Calculated properties

Ba-Ag compound BaAg5 (F-43m, no. 216) / r2SCAN / unscreened Drude plasma energy 3.89 eV / energy of the lowest-lying plasmon 9.21 eV / plasmonic quality factor −ε_1/ε_2 at 633 nm 0.66 / solar absorptance α_s (opaque) 36 % / visible light transmission (VLT) through a 10 nm film 39 % / avg. Im ε_inter for λ from 800 to 2500 nm 32
TiV2W (P4/mmm) / r2SCAN / unscreened Drude plasma energy 5.92 eV / smallest eigenvalue of the unscreened plasma frequency tensor 5.80 eV / energy of the lowest-lying plasmon 10.80 eV / plasmonic quality factor −ε_1/ε_2 at 633 nm 0.01 / solar absorptance α_s (opaque) 38 % / visible light transmission (VLT) through a 10 nm film 23 %
Nb-Fe-Pt compound NbFe4Pt (F-43m, no. 216) / r2SCAN / unscreened Drude plasma energy 2.83 eV / energy of the lowest-lying plasmon 16.65 eV / plasmonic quality factor −ε_1/ε_2 at 633 nm 0.01 / solar absorptance α_s (opaque) 38 % / visible light transmission (VLT) through a 10 nm film 16 % / avg. Im ε_inter for λ from 800 to 2500 nm 60
FePdPt2 (P4/mmm) / r2SCAN / unscreened Drude plasma energy 7.03 eV / smallest eigenvalue of the unscreened plasma frequency tensor 4.80 eV / plasmonic quality factor −ε_1/ε_2 at 633 nm 0.63 / solar absorptance α_s (opaque) 28 % / visible light transmission (VLT) through a 10 nm film 17 % / bandwidth of hyperbolic dispersion 0.00 eV